DFT results

| Compound | Space group | Case | Theory | Lowest optical-branch frequency at the BZ center (negative for an imaginary mode) [cm⁻¹] |
|---|---|---|---|---|
| Cu₂Ga₂STe₃ | No. 5 | +5.4% shear strain between [100] and [010] | HSE06 | 60.96 |
| CoAg₄Sn | No. 12 | - | PET-OMat-S (machine-learned potential) | 55.46 |
| MgAg2Cu | I4/mmm | -2.4% biaxial strain in the (110) plane | r2SCAN | 95.18 |
| NaGaAs | No. 12 | at 3 GPa | HSE12 | 84.79 |